Calculated properties

magnesium mercury sulfide Mg3Hg5S8 [R3m, #160] by GGA-PBEsol → unit cell volume (hexagonal axes) 1169 Å³, number of formula units Z 3
Mg4Cd2SSe2Te3 [Cm] by GGA-PBE → unit cell volume (24 atoms) 734.7 Å³
hafnium tantalum carbide HfTaC2 [R-3m, #166] by r²SCAN → cell volume (hexagonal axes) 282.0 Å³, number of formula units Z 6, volume per atom 11.75 Å³
CaPtGeSi2 [Fmm2] by HISS → volume of the conventional unit cell (Z = 4) 361.8 Å³
protactinium antimonide Pa3Sb4 [I-43d, #220] by r2SCAN+rVV10 → unit-cell volume (28 atoms) 768.0 Å³
scandium indium titanium selenide Sc3In3TiSe8 [R-3m, #166] by PET-OMAD-S+D3(BJ) (machine-learned potential) → unit cell volume (hexagonal axes, Z = 3) 1042 Å³
KCd2InSe2S2 [Fmm2, #42] by LDA → unit cell volume (32 atoms) 860.6 Å³
Mn3SbN [P-4m2] by r²SCAN → volume of the unit cell (Z = 1) 74.45 Å³
lead titanium oxide PbTi3O7 [P21/m, #11] by GGA-PBEsol → unit cell volume (22 atoms) 264.6 Å³
thallium chloride TlCl [Cmcm, #63] by optB86b-vdW → unit cell volume (8 atoms) 240.0 Å³, volume per atom 30.00 Å³
potassium barium thallium germanide KBaTlGe [F-43m, #216] by r²SCAN → unit-cell volume (16 atoms) 542.6 Å³
ZnSiPSb [Pmm2] by PET-OMat-S (machine-learned potential) → unit cell volume 94.15 Å³, number of atoms in the cell 4
cesium mercury gold iodide CsHg2AuI6 [P1, #1] by r2SCAN+rVV10 → unit cell volume (Z = 1) 403.7 Å³
CoPtPAs [Pmm2] by MACE-MPA-0 (machine-learned potential) → unit cell volume (8 atoms) 120.6 Å³, volume per atom 15.08 Å³
ZrNbSiGe [Pmmm] by GGA-PBEsol → unit cell volume (4 atoms) 68.01 Å³
ScPbSe2I [I-4m2] by r²SCAN → volume of the conventional unit cell (10 atoms) 348.1 Å³, volume per atom 34.81 Å³
sodium gold tin telluride NaAu3SnTe4 [P-43m, #215] by MS1 → cell volume (9 atoms) 282.3 Å³
samarium copper antimonide SmCuSb2 [P4/nmm, #129] by r²SCAN → unit-cell volume 188.1 Å³, number of formula units Z 2
TlAl7Cr7SnSb8O48 [P1, #1] by r2SCAN+U → unit cell volume (72 atoms) 740.2 Å³, volume per atom 10.28 Å³
Na-Zn-Sn compound Na6ZnSn2 [C2/m, #12] by PET-OMAD-S (machine-learned potential) → cell volume 499.2 Å³, number of formula units Z 2
NbNiAs [Pnma] by r2SCAN+rVV10 → unit cell volume (Z = 4) 168.1 Å³
SrNbWTe5 [P-1] by r²SCAN → unit cell volume 509.6 Å³, number of atoms in the cell 16
BiAs3O6 [P-1] by HSE → unit cell volume (Z = 2) 387.0 Å³
beta-MoSi2 [P6222] by GGA-PBEsol → unit cell volume (Z = 3) 118.8 Å³
calcium aluminum oxide Ca3Al2O6 [R-3, #148] by HSE → unit cell volume (hexagonal axes) 2703 Å³, number of atoms in the cell 198
V2Al [I4/mmm] by r²SCAN → unit cell volume 84.72 Å³, number of atoms in the cell 6
AuCuInGaTe4 [I-4, #82] by PET-OMat-S (machine-learned potential) → unit cell volume (Z = 2) 498.9 Å³, volume per atom 31.18 Å³
Mg2AlSi2 [Immm] by r²SCAN → conventional cell volume (Z = 2) 179.5 Å³
Ti-Rh-Al compound TiRhAl4 [Cmmm, #65] by r²SCAN → conventional cell volume 220.1 Å³, number of formula units Z 2
ordered HfSn0.5Ge0.5O4 [C222, #21] by GGA-PBEsol → volume of the unit cell (24 atoms) 314.0 Å³, volume per atom 13.08 Å³
D022 TaAl3 [I4/mmm, #139] by r²SCAN → volume of the conventional unit cell 125.0 Å³, number of atoms in the cell 8
Y2AsP [R-3m, #166] by r²SCAN → volume of the conventional unit cell (hexagonal axes) 285.6 Å³, number of formula units Z 3, volume per atom 23.80 Å³